First-principles data

Task: estimate the r2SCAN result for Mg2ZrZn9 (R-3m).
Answer: hull distance 47 meV per atom, cohesive energy 2.03 eV atom⁻¹, electronic DOS g(E_F) 0.40 per eV per atom, unenhanced Sommerfeld coefficient γ 11.3 mJ/(mol K²) and density ρ 6.43 g/cc

Q: What does PBEsol give for Sr5Mg3Ge4 (P-43m)?
A: The average linear thermal expansion coefficient at room temperature is 17.62 10⁻⁶/K, the mode-averaged Grüneisen parameter at room temperature is 1.393, the C_P(T = 300 K) is 295.4 J/(mol K), the S(298.15 K) is 474.1 J/(mol K) and the n_e − n_o is 0.000.

Task: estimate the r2SCAN result for Hf2MoCu (Fm-3m).
Answer: hull distance 70 meV per atom, cohesive energy 5.66 eV atom⁻¹, electronic DOS g(E_F) 0.64 per eV per atom, unenhanced Sommerfeld coefficient γ 6.04 mJ/(mol K²), density ρ 12.32 g/cc and formation energy per atom including spin-orbit coupling -0.098 eV atom⁻¹

Q: What does PBEsol+DMFT give for B19 NbPt?
A: The electronic specific heat coefficient is 4.242 mJ/(mol K²).

Task: estimate the a learned potential, harmonic, on a structure that the potential relaxed and DFT didn't result for LiNi4Si (Cmmm) (element: Ni).
Answer: upper-to-lower edge frequency ratio of the lowest phonon band gap (machine-learning potential, 1 if no gap) 1.25, MLIP zero-point energy E_ZPE 49.0 meV per atom, vibrational entropy at 298 K from a machine-learning potential 144.6 J/(mol K), average vibrational frequency of Ni from a machine-learning potential 190 cm⁻¹ and one-dimensional root-mean-square displacement of nickel at 298 K (MLIP) 0.073 angstrom

Q: What does PBEsol+DMFT give for lanthanum chromate(V) (LaCrO4) (I41/a)?
A: The electronic specific heat coefficient is 34.332 mJ/(mol K²).

Task: estimate the PBEsol+DMFT result for TiPtAu (I4mm).
Answer: electronic specific heat coefficient 3.729 mJ/(mol K²)

Q: What does PBEsol+DMFT give for VSi (P213) (lattice fixed to that of WSi)?
A: The electronic specific heat coefficient is 3.190 mJ/(mol K²).

Q: What does r2SCAN give for YCoGa6 (P4/mmm)?
A: The hull distance is 38 meV per atom, the cohesive energy is 3.59 eV atom⁻¹, the electronic DOS g(E_F) is 0.32 per eV per atom, the unenhanced Sommerfeld coefficient γ is 6.00 mJ/(mol K²) and the density ρ is 6.85 g/cc.

Task: estimate the r2SCAN result for CaAl2Ge2O8 (P-3).
Answer: phonon entropy at 50 K 13 J/(mol K), phonon entropy at 100 K 53 J/(mol K), phonon entropy at 200 K 144 J/(mol K), phonon entropy at 298 K 225 J/(mol K), phonon entropy at 600 K 407 J/(mol K) and phonon entropy at 1000 K 560 J/(mol K)

Task: estimate the r²SCAN+rVV10 result for non-crystalline Si0.8Ca0.2O0.83N0.65 (remark: a learned potential made the glass).
Answer: phonon contribution to the entropy at room temperature 1.60 k_B per atom and E_ZPE 100 meV per atom

Task: estimate the a learned potential, harmonic, at constant volume, without any electrons' part, on a structure that the potential relaxed and DFT didn't result for lanthanum borate (LaBO3) (Pnma).
Answer: harmonic phonon heat capacity at 298 K calculated with a machine-learned potential 82.5 J/(mol K)

Task: estimate the r²SCAN+rVV10, harmonic result for AgInSeS (Cc).
Answer: upper-to-lower edge frequency ratio of the lowest phonon band gap (r2SCAN, 1 if no gap) 1.18, r2SCAN ZPE 27.5 meV per atom and r²SCAN-calculated S_vib at 298 K 164.4 J/(mol K)

Task: estimate the PET-OMAD-S (machine-learned potential) result for B3PAsSb (P3m1).
Answer: S(298.15 K) 98.28 J/(mol K)

Q: What does PBEsol+DMFT give for the Ru2CoCu (11-20) surface (P-6m2) (3.9 Å slab)?
A: The electronic specific heat coefficient is 75.16 mJ/(mol K²).

Q: What does r2SCAN give for CaMgAgZn2 (Imm2)?
A: The hull distance is 70 meV per atom, the cohesive energy is 2.13 eV atom⁻¹, the electronic DOS g(E_F) is 0.50 per eV per atom, the unenhanced Sommerfeld coefficient γ is 5.85 mJ/(mol K²) and the density ρ is 4.84 g/cc.

Q: What does r2SCAN give for CaSc2Mg3 (P4/mmm)?
A: The hull distance is 40 meV per atom, the cohesive energy is 2.59 eV atom⁻¹, the electronic DOS g(E_F) is 0.71 per eV per atom, the unenhanced Sommerfeld coefficient γ is 10.02 mJ/(mol K²) and the density ρ is 2.18 g/cc.

Task: estimate the r²SCAN+rVV10 result for SrSn2Cl6·5H2O (C2/c).
Answer: phonon entropy at 50 K 74 J/(mol K), phonon entropy at 100 K 204 J/(mol K), phonon entropy at 200 K 415 J/(mol K), phonon entropy at 298 K 569 J/(mol K), phonon entropy at 600 K 876 J/(mol K) and phonon entropy at 1000 K 1126 J/(mol K)

Q: What does r2SCAN give for Sr3ZnIn (Cmcm)?
A: The hull distance is 40 meV per atom, the cohesive energy is 2.16 eV atom⁻¹, the electronic DOS g(E_F) is 0.69 per eV per atom, the unenhanced Sommerfeld coefficient γ is 8.10 mJ/(mol K²) and the density ρ is 4.05 g/cc.

Task: estimate the PBEsol+DMFT result for TiTa5 (P21/m).
Answer: electronic specific heat coefficient 24.342 mJ/(mol K²)

Q: What does r2SCAN give for ZrCoZnAl (F-43m)?
A: The hull distance is 109 meV per atom, the cohesive energy is 4.24 eV atom⁻¹, the electronic DOS g(E_F) is 0.19 per eV per atom, the unenhanced Sommerfeld coefficient γ is 1.76 mJ/(mol K²) and the density ρ is 6.73 g/cc.

Task: estimate the r²SCAN+rVV10 result for Sr2InGaN (P21/m).
Answer: hull distance 54 meV per atom, cohesive energy 3.55 eV atom⁻¹, electronic DOS g(E_F) 0.36 per eV per atom, unenhanced Sommerfeld coefficient γ 4.30 mJ/(mol K²) and density ρ 4.85 g/cc

Q: What does PBEsol+DMFT give for a (100) thin film of VRh8 (approximately 8 Å thick, {110} in cubic notation, with iridium replacing the outermost rhodium)?
A: The electronic specific heat coefficient is 25.443 mJ/(mol K²).

Task: estimate the r²SCAN+rVV10 result for Ag2MnGeTe4 (I-42m).
Answer: constant-volume heat capacity (Cv, 50 K) 98.4 J/(mol K), constant-volume heat capacity (Cv, 100 K) 155.2 J/(mol K), constant-volume heat capacity (Cv, 200 K) 186.4 J/(mol K), constant-volume heat capacity (Cv, 298 K) 193.6 J/(mol K), constant-volume heat capacity (Cv, 600 K) 197.6 J/(mol K) and constant-volume heat capacity (Cv, 1000 K) 199.2 J/(mol K)